First-principles data

r2SCAN run on Y₂OSe₂ in C2/m finished: volume = 24.4 Å³/atom
r²SCAN-L run on Hf₂TiCN₂ in I4/mmm finished: volume = 11.2 Å³/atom
r²SCAN + spin-orbit coupling run on FeRu₃Ir₄ in C2/m finished: magnetic anisotropy constant = 1.25 MJ/m³, magnetic anisotropy energy = 0.86 meV per magnetic atom
r²SCAN with HSE06 band edges run on Cd2GeP4 in Pnma, O on P's site, site 4c at 0.1 0.25 0.96, in the growth that favours it most finished: formation energy with Fermi level in mid gap = 1.85 eV
r2SCAN run on CaAgTeF in P4/nmm finished: electronic permittivity = 6.09, ionic permittivity = 9.84, refractive index = 2.47, birefringence = 0.270, reflectance below the gap = 0.179, electronic polarisability = 12.5 Å³ per formula unit
r2SCAN run on Pr₃Si₂O₈Cl in C2/c, at 300 kelvin finished: frequency below which heat is carried in 100 nm grains (50%) = 67 cm-1, frequency below which heat is carried in 100 nm grains (90%) = 405 cm-1
r²SCAN+rVV10 run on C₉H₁₆N₃O₅P in P-1 finished: formation energy = -0.50 eV/atom
HSE06 run on (110)-oriented ZrWO₄ surface in I4₁/amd, 3.5 Å thick (remark: doubtful) finished: computed band gap = 0.22 eV
LAK run on Ni₅Mn₂Sb in I4/mmm (remark: doubtful: it includes the strain energy of another functional's geometry) finished: formation energy = -0.08 eV/atom
r2SCAN run on Ce₂Mg₁₇Ru₄ in I-42m finished: bulk modulus = 56 GPa
PBEsol run on MgPb₂Se₃ in P-3m1, (0001) plane strained biaxially by -1.2% finished: lowest optical phonon at the zone centre (negative if imaginary) = 50.81 cm⁻¹, mean lattice thermal conductivity at 300 K = 1.276 W/(m K), lattice thermal conductivity across the c axis at 300 K = 1.161 W/(m K), lattice thermal conductivity along the c axis at 300 K = 1.505 W/(m K), mean lattice thermal conductivity at 300 K with a single isotope of each element = 1.280 W/(m K)
r2SCAN run on SrNi2Pt3 in P6/mmm, elements: metals finished: energy of the cheapest swap of two unlike atoms = 0.67 eV
PBEsol run on ordered Cs₀.₅K₀.₅CdAs in P4mm finished: lowest optical phonon at the zone centre (negative if imaginary) = 53.70 cm⁻¹, mean lattice thermal conductivity at 300 K = 1.568 W/(m K), lattice thermal conductivity across the c axis at 300 K = 2.065 W/(m K), lattice thermal conductivity along the c axis at 300 K = 0.575 W/(m K), mean lattice thermal conductivity at 300 K with a single isotope of each element = 1.572 W/(m K)
HSE06 run on Rb₃V₂F₇ in I4/mmm finished: computed least direct gap = 3.54 eV
r2SCAN run on Ag2ZnSnS4 in I-42m, (001) surface, ending in half a plane of Ag over 2 S finished: surface energy = 0.38 J/m2
r2SCAN run on BaLuCuS₃ in Cmcm finished: field gradient Vzz (Ba) = -3.18 ×10²¹ V/m², field gradient's asymmetry (Ba) = 0.59, quadrupole coupling size (Ba) = 18.2 MHz, highest NQR line (Ba) = 9.59 MHz, field gradient Vzz (Lu) = 3.45 ×10²¹ V/m², field gradient's asymmetry (Lu) = 0.20
r2SCAN run on Ti3Mo2Pd in P4/mmm finished: shear modulus = 31.1 GPa, Young's modulus = 88.2 GPa, Poisson ratio = 0.42, density = 7.80 g/cm³, hydrostatic bulk modulus = 175 GPa, universal anisotropy index = 2.2
r2SCAN run on ScIrGa₂ in Cmcm, 193Ir Mössbauer effect finished: isomer shift against Ir metal (Ir) = 0.61 mm/s
r2SCAN run on Zr₃Zn₂ in P4/mmm finished: nearest neighbours (Zr–Zn) = 2.88 Å, nearest neighbours (Zr–Zr) = 3.17 Å
HSE12 run on LaCuTe in P-6m2, in the LaPdTe lattice finished: lowest optical phonon at the zone centre (negative if imaginary) = -53.96 cm⁻¹
r2SCAN run on Zr₄O₅N₂ in I4cm finished: hole mass (in the ab plane) = 4.0 m_e, hole mass (along c) = 0.94 m_e
PBEsol run on Hf3ZrTi2Au3Cu3 in Cmm2, +1.2% uniaxial strain along [001] finished: lowest optical phonon at the zone centre (negative if imaginary) = 53.10 cm⁻¹
r2SCAN run on YPd₁₂Bi₃ in P4/mmm finished: resistivity times mean free path along worst axis = 69.2 ×10⁻¹⁶ Ω m²
r2SCAN run on MoNi₂Pt₅ in Pbam finished: states at Fermi level with spin-orbit coupling = 0.92 per eV per atom